| Formula | Symmetry | Method | Site-resolved spin magnetic moment of Zr [μB] |
|---|---|---|---|
| Zr<sub>3</sub>Al | Pm-3m | LDA | 0.00 |